Simulation summary

Task: estimate the PET-OMAD-S (machine-learned potential) result for YTlS2 [C2/m].
Answer: coefficient of linear expansion at 300 K averaged over the three principal axes 21.56 ppm/K, Grüneisen constant γ at 300 K 2.062, heat capacity Cp at 300 K 98.36 J/(mol K) and S_298.15 158.52 J/(mol K)

Task: estimate the PBEsol+DMFT result for Co4In4Sn2BiSb [Pm].
Answer: Sommerfeld coefficient γ 30.98 mJ/(mol K²)

Task: estimate the r²SCAN result for LiPtBe4 [F-43m].
Answer: formation energy relative to the convex hull 0.0 meV atom⁻¹, cohesive energy 4.19 eV atom⁻¹, DOS at EF 0.29 per eV per atom, γ_band 4.14 mJ/(mol K²), crystal density 6.99 g/cm³ and formation energy per atom including spin-orbit coupling -0.449 eV atom⁻¹

Q: What does PBEsol+DMFT give for a nanosheet of MoVPt2Se8 [P2] (number of layers: 1)?
A: The Sommerfeld coefficient γ is 21.47 mJ/(mol K²).

Task: estimate the PBEsol result for B2 PdCu [Pm-3m].
Answer: coefficient of linear expansion at 300 K averaged over the three principal axes 12.12 ppm/K, Grüneisen constant γ at 300 K 2.178, heat capacity Cp at 300 K 49.32 J/(mol K) and S_298.15 69.02 J/(mol K)

Q: What does r²SCAN give for a-Ti0.28W0.28Co0.27N0.17 (remark: a learned potential made the glass)?
A: The vibrational entropy S_vib at 300 K is 3.37 k_B per atom and the zero-point energy is 45.0 meV atom⁻¹.

As measured, Ag2Te (P21/c) has a heat capacity of 88.7 J/(mol K) (298 K).
Q: What does r²SCAN give for β-Ag2Te [P2_1/c]?
A: The CV at 50 K is 48.3 J/(mol K), the CV at 100 K is 66.0 J/(mol K), the CV at 200 K is 72.3 J/(mol K), the CV at 298 K is 73.8 J/(mol K), the CV at 600 K is 74.7 J/(mol K) and the CV at 1000 K is 74.7 J/(mol K).

Task: estimate the harmonic phonons (r²SCAN, with PBEsol+U's Born charges) result for LiTl2CrF6 [Fm-3m] (element: Li).
Answer: upper bound over lower bound of the lowest forbidden phonon frequency range (DFT-r2SCAN, 1 if there is none) 1.09, ZPVE (r²SCAN) 40.8 meV atom⁻¹, S_vib(298 K, r2SCAN) 318 J/(mol K), constant-volume heat capacity at 298 K (r2SCAN, harmonic approximation) 221 J/(mol K), lithium phonon band centre ωav (r2SCAN) 196 cm-1 and r²SCAN average force constant of lithium 18 N/m

Q: What does r²SCAN+rVV10 give for BaLa2Se4 [Cmcm]?
A: The CV at 50 K is 84.0 J/(mol K), the CV at 100 K is 139.3 J/(mol K), the CV at 200 K is 164.5 J/(mol K), the CV at 298 K is 170.1 J/(mol K), the CV at 600 K is 173.6 J/(mol K) and the CV at 1000 K is 174.3 J/(mol K).

Q: What does r²SCAN give for BaSr2In [P4mm]?
A: The formation energy relative to the convex hull is 49 meV atom⁻¹, the cohesive energy is 2.30 eV atom⁻¹, the DOS at EF is 0.51 per eV per atom, the γ_band is 4.80 mJ/(mol K²) and the crystal density is 3.74 g/cm³.

Q: What does r²SCAN give for La2MnNi2 [Immm]?
A: The formation energy relative to the convex hull is 54 meV atom⁻¹, the cohesive energy is 4.27 eV atom⁻¹, the DOS at EF is 0.77 per eV per atom, the γ_band is 9.10 mJ/(mol K²) and the crystal density is 7.17 g/cm³.

Q: What does r²SCAN give for CdGeN2 [I-42d]?
A: The CV at 50 K is 14.8 J/(mol K), the CV at 100 K is 33.2 J/(mol K), the CV at 200 K is 58.0 J/(mol K), the CV at 298 K is 73.2 J/(mol K), the CV at 600 K is 91.2 J/(mol K) and the CV at 1000 K is 96.4 J/(mol K).

Q: What does r²SCAN give for SrPt2Al3 [C2/m]?
A: The formation energy relative to the convex hull is 51 meV atom⁻¹, the cohesive energy is 4.94 eV atom⁻¹, the DOS at EF is 0.42 per eV per atom, the γ_band is 5.94 mJ/(mol K²), the crystal density is 7.71 g/cm³ and the formation energy per atom including spin-orbit coupling is -0.945 eV atom⁻¹.

Q: What does r²SCAN give for Ni14IrZn [Amm2]?
A: The formation energy relative to the convex hull is 34 meV atom⁻¹, the cohesive energy is 4.61 eV atom⁻¹, the DOS at EF is 1.13 per eV per atom, the γ_band is 42.4 mJ/(mol K²), the crystal density is 10.21 g/cm³ and the formation energy per atom including spin-orbit coupling is -0.002 eV atom⁻¹.

Task: estimate the r²SCAN result for La2Y3Co2 [C2/m].
Answer: formation energy relative to the convex hull 75 meV atom⁻¹, cohesive energy 4.23 eV atom⁻¹, DOS at EF 0.86 per eV per atom, γ_band 14.21 mJ/(mol K²) and crystal density 5.43 g/cm³

Q: What does r²SCAN give for ordered RuGa0.5Al0.5 [P4/mmm]?
A: The lowest optical phonon frequency at Γ (imaginary shown as negative) is 147.2 cm-1, the coefficient of linear expansion at 300 K averaged over the three principal axes is 8.624 ppm/K, the Grüneisen constant γ at 300 K is 2.017, the heat capacity Cp at 300 K is 47.40 J/(mol K) and the S_298.15 is 57.16 J/(mol K).

Q: What does r²SCAN give for Ni8Ge [I4/mmm]?
A: The formation energy relative to the convex hull is 35 meV atom⁻¹, the cohesive energy is 4.64 eV atom⁻¹, the DOS at EF is 0.91 per eV per atom, the γ_band is 19.26 mJ/(mol K²) and the crystal density is 9.29 g/cm³.

Task: estimate the r²SCAN+rVV10 result for La3SnO [Imm2].
Answer: formation energy relative to the convex hull 86 meV atom⁻¹, cohesive energy 5.44 eV atom⁻¹, DOS at EF 0.82 per eV per atom, γ_band 9.70 mJ/(mol K²), crystal density 6.57 g/cm³ and formation energy per atom including spin-orbit coupling -1.639 eV atom⁻¹

Task: estimate the PBEsol+DMFT result for MoVTe4 [P-6m2].
Answer: Sommerfeld coefficient γ 19.218 mJ/(mol K²)

Q: What does r²SCAN give for Pt2Ag [P-3m1]?
A: The formation energy relative to the convex hull is 33 meV atom⁻¹, the cohesive energy is 4.76 eV atom⁻¹, the DOS at EF is 0.94 per eV per atom, the γ_band is 6.63 mJ/(mol K²), the crystal density is 17.49 g/cm³ and the formation energy per atom including spin-orbit coupling is -0.016 eV atom⁻¹.

Task: estimate the r²SCAN result for MgPd4Zn8 [I4/mmm].
Answer: formation energy relative to the convex hull 89 meV atom⁻¹, cohesive energy 2.66 eV atom⁻¹, DOS at EF 0.34 per eV per atom, γ_band 10.3 mJ/(mol K²) and crystal density 8.05 g/cm³

Q: What does r²SCAN give for Sr2Pt3AgZn4 [P-4m2]?
A: The formation energy relative to the convex hull is 8 meV atom⁻¹, the cohesive energy is 3.58 eV atom⁻¹, the DOS at EF is 0.34 per eV per atom, the γ_band is 8.0 mJ/(mol K²), the crystal density is 9.44 g/cm³ and the formation energy per atom including spin-orbit coupling is -0.616 eV atom⁻¹.

Task: estimate the a learned potential, harmonic, on a structure that the potential relaxed and DFT didn't result for La2MgGeO6 [R-3].
Answer: upper-to-lower edge frequency ratio of the lowest phonon band gap (machine-learning potential, 1 if no gap) 1.01, zero-point vibrational energy (ZPVE) from a machine-learning interatomic potential 65.9 meV atom⁻¹ and harmonic lattice entropy at 298 K from ML force field phonons 195 J/(mol K)

Q: What does r²SCAN give for Y4MgAu [F-43m]?
A: The formation energy relative to the convex hull is 11 meV atom⁻¹, the cohesive energy is 3.98 eV atom⁻¹, the DOS at EF is 1.07 per eV per atom, the γ_band is 15.18 mJ/(mol K²), the crystal density is 5.56 g/cm³ and the formation energy per atom including spin-orbit coupling is -0.402 eV atom⁻¹.

Q: What does PBEsol+DMFT give for YRuPO [P4/nmm] (biaxial ε∥ = -1%, (001) plane)?
A: The Sommerfeld coefficient γ is 3.444 mJ/(mol K²).

Task: estimate the r²SCAN result for amorphous W74B26 (remark: a learned potential made the glass).
Answer: electronic density of states at the Fermi energy 0.48 per eV per atom and band-structure Sommerfeld coefficient γ_band 1.3 ×10⁻⁴ k_B/K per atom

Q: What does r²SCAN give for CsCl-type SmCd?
A: The DOS at EF is 0.95 per eV per atom, the γ_band is 4.48 mJ/(mol K²), the crystal density is 8.00 g/cm³ and the total magnetic moment without the 4f contribution is 0.49 μB per formula unit.

Task: estimate the r²SCAN+rVV10 result for Ca2LaInN [P4/mmm].
Answer: formation energy relative to the convex hull 12 meV atom⁻¹, cohesive energy 4.15 eV atom⁻¹, DOS at EF 0.67 per eV per atom, γ_band 7.95 mJ/(mol K²) and crystal density 4.67 g/cm³

Q: What does r²SCAN give for V6C5 [P3_112]?
A: The CV at 50 K is 8 J/(mol K), the CV at 100 K is 48 J/(mol K), the CV at 200 K is 132 J/(mol K), the CV at 298 K is 185 J/(mol K), the CV at 600 K is 245 J/(mol K) and the CV at 1000 K is 263 J/(mol K).

Q: What does r²SCAN give for Ca2AuAl [P2_1/m]?
A: The formation energy relative to the convex hull is 61 meV atom⁻¹, the cohesive energy is 3.34 eV atom⁻¹, the DOS at EF is 0.66 per eV per atom, the γ_band is 6.24 mJ/(mol K²), the crystal density is 4.68 g/cm³ and the formation energy per atom including spin-orbit coupling is -0.559 eV atom⁻¹.

Task: estimate the r²SCAN result for Y2Zn2Ga [Cmmm].
Answer: formation energy relative to the convex hull 95 meV atom⁻¹, cohesive energy 3.29 eV atom⁻¹, DOS at EF 0.74 per eV per atom, γ_band 8.70 mJ/(mol K²) and crystal density 5.99 g/cm³

Task: estimate the r²SCAN result for Nb3PN [Cmcm].
Answer: formation energy relative to the convex hull 48 meV atom⁻¹, cohesive energy 6.54 eV atom⁻¹, DOS at EF 0.42 per eV per atom, γ_band 4.90 mJ/(mol K²) and crystal density 7.79 g/cm³